formula, symmetry, system, method, remark, result, experimental value
melt-quenched amorphous B48C13N39 (mass density 3.109 g cm⁻³), -, -, r²SCAN+rVV10, a learned potential made the glass; the glass is under strong stress; this method failed its lab check; its conductivities tend to be low, Allen-Feldman thermal conductivity at 300 K 2.15 W/m-K; thermal diffusivity at 300 K 0.883 mm²/s, -
AuP2, Cmmm, -, DFT-r2SCAN, -, zz component of the P electric-field-gradient tensor in its principal axis system -4.40 ×10²¹ V/m²; P quadrupolar asymmetry parameter η_Q 0.24, -
Ti6IrAl, Amm2, -, DFT-r2SCAN, -, titanium 3d occupation number per atom 2.9; normalized first moment of the occupied Ti 3d projected density of states about E_F -1.45 eV; iridium 5d occupation number per atom 7.9; normalized first moment of the occupied Ir 5d projected density of states about E_F -3.40 eV; aluminum 3p occupation number per atom 2.7; normalized first moment of the occupied Al 3p projected density of states about E_F -2.53 eV, -
pyrochlore Ge2In2O7, -, +1.5% (111) biaxial strain, PBE0, -, theoretical minimum direct energy gap 3.773 eV, unstrained Ge2In2O7 (C2/m): band gap = 4.43 eV
SrSnS2, R-3m, -, mBEEF, -, hole effective mass m_h* harmonically averaged over directions 0.405 m_e; relative energy vs. the Amm2 polymorph 29.78 meV atom⁻¹, -
CuTa2, I4/mmm, -, DFT-r2SCAN, -, theoretical electronic band gap 0.00 eV, -
melilite-type Be2Dy2GeO7, -, -, DFT-r2SCAN, -, "dysprosium 5d occupation number per atom 1.1; dysprosium 5d band centre (filled states only, valence band top at zero) -2.25 eV; germanium 4s occupation number per atom 0.5; germanium 4s band centre (filled states only, valence band top at zero) -7.13 eV; germanium 4p occupation number per atom 1.0; germanium 4p band centre (filled states only, valence band top at zero) -4.29 eV", -
INiO6Sc, P-31c, -, DFT-r2SCAN, -, magnitude of e²qQ/h at the Sc site 19.8 MHz; highest ν_NQR(Sc) 4.25 MHz; zz component of the I electric-field-gradient tensor in its principal axis system 0.98 ×10²¹ V/m²; I quadrupolar asymmetry parameter η_Q 0.00; magnitude of e²qQ/h at the I site 16.4 MHz; highest ν_NQR(I) 4.91 MHz, -
Ag2Au15Ba2, R-3m, -, DFT-r2SCAN, -, barium 5p occupation number per atom 6.0; normalized first moment of the occupied Ba 5p projected density of states about E_F -13.70 eV; silver 4d occupation number per atom 9.9; normalized first moment of the occupied Ag 4d projected density of states about E_F -4.54 eV; gold 5d occupation number per atom 9.8; normalized first moment of the occupied Au 5d projected density of states about E_F -4.43 eV, -
Na2HgSiTe4, I-42m, -, DFT-r2SCAN, -, shear modulus G 8 GPa; Young's modulus E 21 GPa, -
MoRe2Te6, C2/m, -, rev-vdW-DF2, -, volume 24.7 Å³ per atom, -
Bi2SiTi4, I4/mcm, -, DFT-r2SCAN, -, theoretical E_gap with SO coupling 0.00 eV, -
F8NiPt2, C2/m, -, r²SCAN+U, -, maximum spin moment within an atomic sphere 1.73 Bohr magnetons, -
InMo6S4Se4, P1, -, DFT-r2SCAN, -, worst-axis resistivity scaling figure of merit ρ_0 × λ 73.3 ×10⁻¹⁶ Ω m², -
LaN3Rh, Cmmm, -, DFT-r2SCAN, -, wavelength of the reflectance dip 650 nm; reflectance at the dip minimum 37 %, -
"crystalline Lu in contact with ZrO2, with 2 O/nm² at the interface", -, -, r²SCAN with HSE06 band edges, a learned potential made the glass; doubtful, Schottky barrier Φ_p 4.377 eV, -
GeMnO4, Cmmm, evaluated at temperature T = 300 K, r²SCAN+U, -, lattice heat conductivity 48 W/m-K; lattice contribution to thermal conductivity in the isotopically pure limit 50 W/m-K; polycrystalline lattice thermal conductivity (100 nm grain size) 25 W/m-K; thermal diffusivity of the lattice 16 mm²/s; C_V per unit volume 3.04 MJ/(m³ K); heat-capacity-weighted anharmonic phonon linewidth as a percentage of frequency 0.75, -
Mg2NiO8Ta2, C2/c, -, DFT-r2SCAN, the magnetic order is undecided, maximum local moment m_max 1.67 Bohr magnetons; magnetization 0.16 T; energy by which FM order is favored over the best competing order 0.0 meV per magnetic atom, -
GaNi2S2Se, P1, -, DFT-r2SCAN, -, rms displacement of Se along the a axis at 298 K 0.091 angstrom; rms vibrational amplitude of Se in the b direction at 298 K 0.090 angstrom; rms vibrational amplitude of selenium in the c direction at 298 K 0.092 angstrom; rms displacement of S along the a axis at 298 K 0.095 angstrom; rms vibrational amplitude of S in the b direction at 298 K 0.099 angstrom; rms vibrational amplitude of sulfur in the c direction at 298 K 0.102 angstrom, -
RhAsS, Pca21, electrons, HSE06 with spin–orbit coupling, -, maximum S²σ/τ at 300 K 18 ×10¹⁰ W/(m K² s); maximum S²σ/τ at 600 K 56 ×10¹⁰ W/(m K² s); maximum S²σ/τ at 900 K 90 ×10¹⁰ W/(m K² s), -
AlGaMg, F-43m, -, DFT-r2SCAN, -, "plasma frequency 3.78 eV; v_F,rms 7.65 ×10⁵ m/s; resistivity–mean free path product (ρλ) 27.5 ×10⁻¹⁶ Ω m²", -
F3Sc, Pm-3m, n-type carriers, r²SCAN with spin–orbit coupling, -, thermopower S with 1e+18 carriers/cm³ at 900 K -852 uV/K; thermopower S with 1e+19 carriers/cm³ at 900 K -653 uV/K; thermopower S with 1e+20 carriers/cm³ at 900 K -455 uV/K; thermopower S with 1e+21 carriers/cm³ at 900 K -257 uV/K, -
BS5SrW, P1, -, DFT-r2SCAN, -, enthalpy of formation -1.06 eV/atom, -
CeCl3Gd, C2/m, -, r²SCAN+U, -, zz component of the Gd electric-field-gradient tensor in its principal axis system -3.75 ×10²¹ V/m²; Gd quadrupolar asymmetry parameter η_Q 0.30; magnitude of e²qQ/h at the Gd site 115 MHz; highest ν_NQR(Gd) 58.5 MHz, -